r²SCAN gives trigonal NaLi₆MgV₈B₁₈F₂ (space group P3m1, no. 156) a unit-cell volume (36 atoms) of 354.6 Å³.
OFR2 predicts that rhombohedral SbInO₃ (space group R3c, no. 161) has a volume of the unit cell (hexagonal axes) of 455.8 Å³ and a number of formula units Z of 6.